Calculated properties

Formula & Space group & Functional & Lightness (L*) & CIELAB red-green coordinate a* & CIELAB b* & C* \\
\hline
La$_{2}$ScIn$_{3}$ & P4/mmm & r2SCAN meta-GGA & 80 & -1 & 3 & 3 \\
MgPtAl$_{3}$ & Pnma & r2SCAN meta-GGA & 85 & -1 & 0.00 & 1 \\
Au2In2Sn & Cmcm & r2SCAN meta-GGA & 88 & 0.00 & -1 & 1 \\
Sc$_{4}$Ru$_{7}$Si$_{6}$ & Im-3m & r2SCAN meta-GGA & 77 & 0.00 & -2 & 2 \\
SrNb$_{7}$O$_{9}$ & P4/mmm & r2SCAN meta-GGA & 73 & -2 & 5 & 5 \\
Sc5ZrPd6 & Immm & r2SCAN meta-GGA & 71 & 9 & 28 & 29 \\
Zr$_{6}$NbIr$_{5}$ & Cmmm & r2SCAN meta-GGA & 81 & 1 & 4 & 4 \\
Ni$_{9}$S$_{8}$ & Fm-3m & r2SCAN meta-GGA & 80 & -5 & 2 & 6 \\
Au$_{2}$Zn$_{7}$ & P-3m1 & r2SCAN meta-GGA & 89 & 0.00 & 1 & 1 \\
La$_{2}$PdCu$_{3}$Al$_{4}$ & P-4m2 & r2SCAN meta-GGA & 77 & 3 & 0.00 & 3 \\
CaNiRhAs2 & I-4m2 & r2SCAN meta-GGA & 74 & 0.00 & 1 & 1 \\
Sn$_{3}$Bi & P4/mmm & r²SCAN+rVV10 & 97 & 0.00 & 0.00 & 0.00 \\
SrNiGa & C2/m & r2SCAN meta-GGA & 79 & 0.00 & 4 & 4 \\
Sr2Pt3AuSn4 & P-4m2 & r2SCAN meta-GGA & 84 & -3 & 10 & 10 \\
V$_{6}$GaSn & Pm-3 & r2SCAN meta-GGA & 80 & -2 & 2 & 3 \\
Ba2Ag3Au4In & P-4m2 & r2SCAN meta-GGA & 84 & 1 & 2 & 2 \\